Computed values

Ba-Pd-Ga compound Ba2Pd3Ga (Pmm2) by DFT-PBEsol => unit-cell volume 151.9 Å³, number of formula units Z 1, volume per atom 25.32 Å³
SrAuAs (strontium gold arsenide) (P6_3/mmc) by HISS => unit cell volume (Z = 2) 147.3 Å³
Cs2TlBaBr5 (cesium thallium barium bromide) (Cmc2_1) by r2SCAN+rVV10 => volume of the unit cell (Z = 4) 1498 Å³, volume per atom 41.60 Å³
Nb-V-Ni compound Nb3V5Ni (Imm2) by PET-OMat-S (machine-learned potential) => unit cell volume (18 atoms) 267.2 Å³
AsAlN2 (P3m1) by DFT-PBEsol => unit cell volume 54.96 Å³, number of atoms in the cell 4, volume per atom 13.74 Å³
InGa5Sb5As (P3m1) by DFT-r2SCAN => unit cell volume (Z = 1) 346.3 Å³
ZnAl2Se4 (zinc aluminum selenide) (I-42m) by DFT-PBE => cell volume 345.3 Å³, number of atoms in the cell 14, volume per atom 24.66 Å³
CuInGa4Se8 (P-42m) by DFT-PBEsol => volume of the unit cell 334.8 Å³, number of formula units Z 1, volume per atom 23.92 Å³
TiVCu4Zn2 (P4/mmm) by DFT-r2SCAN => unit-cell volume (8 atoms) 102.9 Å³
scheelite-type VGdO4 by DFT-r2SCAN => unit cell volume 292.6 Å³, number of formula units Z 4
Cd3S2Se (P-4m2) by PET-OMat-S+D3(BJ) (machine-learned potential) => conventional cell volume 315.8 Å³, number of formula units Z 2, volume per atom 26.31 Å³
LiPHF5 (P4/n) by DFT-r2SCAN => volume of the conventional unit cell (Z = 2) 204.3 Å³
HfSnO4 (hafnium tin oxide) (I4_1/amd) by PET-MAD-S 1.6 (machine-learned potential) => unit cell volume (Z = 4) 311.4 Å³
zinc-blende ZnSe (F-43m) by PET-OMat-S (machine-learned potential) => unit cell volume 189.1 Å³, number of atoms in the cell 8
BaSrHfS4 (P21/m) by DFT-PBEsol => cell volume (Z = 2) 389.3 Å³, volume per atom 27.81 Å³
CdAl2SnAs4 (cadmium aluminum tin arsenide) (I-42m) by r2SCAN+rVV10 => cell volume V (Z = 2) 401.9 Å³, volume per atom 25.12 Å³
Sc6AsP2Sb3 (C2/m) by r2SCAN+SOC => conventional cell volume 532.5 Å³, number of formula units Z 2
PbCaTeO6 (P312) by DFT-r2SCAN => volume of the conventional unit cell 126.3 Å³, number of formula units Z 1
Rb2Se2 (rubidium selenide) (P-62m) by r2SCAN+rVV10 => conventional cell volume 457.6 Å³, number of formula units Z 3
Y2Th4SnSe12 (C2/m) by r2SCAN+rVV10 => volume of the conventional unit cell 1214 Å³, number of formula units Z 2
CaC6 (calcium carbide) (Pm-3m) by DFT-r2SCAN => conventional cell volume (Z = 1) 62.88 Å³, volume per atom 8.982 Å³
C4H10F4SiS2 (P2_1/c) by r2SCAN+D3(BJ) => volume of the conventional unit cell 826.3 Å³, number of atoms in the cell 84
Ag-Cu-Al compound Ag2CuAl (P4/mmm) by OFR2 => cell volume (Z = 1) 59.43 Å³, volume per atom 14.86 Å³
Al-Ni-Cu compound AlNiCu (I4mm) by DFT-PBEsol => volume of the unit cell (Z = 2) 70.31 Å³